Simulation summary

## Ba2Pt4Zn3Sn [P-4m2]
r²SCAN results
DOS(EF) (with SOC): 0.43 per eV per atom

## tetragonal intermetallic Ti3IrRh2 (1 0 1) [P4/mmm], 8.4 Å thin film
GGA-PBEsol results
E_vac − EF: 3.8 eV